Simulation summary

formula; symmetry; theory; ε_1 at 633 nm; Im(ε) at 633 nm
GdIn₃; Pm3̄m; r2SCAN; -17; 25
Mg₁₄SiBi; Amm2; r2SCAN; -29; 16
AgGa6Al5; C2/m; r2SCAN; -31; 36
Ta₆MnRu; I4/mmm; r2SCAN; -0.10; 24
SrPt₆Ga₁₂; R3̄m; r2SCAN; 2.4; 31
CaMg₂Au₄; I4/mmm; r2SCAN; -4.5; 21
LaMgPt₄Ga₂; R3̄m; r2SCAN; -12; 18
Sr₂Au₄GaSn₃; P4̄m2; r2SCAN; -6.7; 16
CaY₂Ag; P4mm; r2SCAN; -4.0; 14
Ca₃Pd₃Ga₈; C2/m; r2SCAN; -6.8; 24
Sr2AgAu2; Immm; r2SCAN; -9.9; 9.7
Sr2Rh2As; C2/c; r2SCAN; 0.95; 17
Sc₃Hf₄; P6₃/m; r2SCAN; 4.4; 21
AgIn2S4; Fd-3m; r2SCAN; 3.3; 1.5
Sc4AsTeSe2; P2/m; r2SCAN; 1.9; 4.9
ordered YTe₀.₇₅S₀.₂₅; Cmmm; r2SCAN+rVV10; -1.6; 8.5
Sr₂Ga₂Al; C2/m; r2SCAN; 2.4; 21
Y8BiAs3Te4; R-3m; r2SCAN+rVV10; 6.1; 5.1
RhIrP₆; C2/m; r2SCAN; 18; 1.6
Sr₂Pt₇ZnP₃; I4̄m2; r2SCAN; -1.9; 17
Ba₂In₂As₂P; C2/m; r2SCAN+rVV10; 11; 5.2
Ru₂NiSi; P4/mmm; r2SCAN; -2.8; 25
SrMg₄Cu₂; P4₂/mnm; r2SCAN; -19; 15
Ag₂HgSnSe₂S₂; Fmm2; r2SCAN+rVV10; 7.6; 4.8